Simulation summary

Sc-Ni-Ga compound Sc2Ni3Ga5 (space group No. 36); PBEsol+DMFT at 600 K with a fixed double counting; share of the density of states projected onto magnetic ions at the poorer gap edge in dynamical mean-field theory (0 if there is no gap or a wide band sets it): 0.00 %; electronic heat capacity coefficient by DMFT: 10.5 mJ/(mol K²)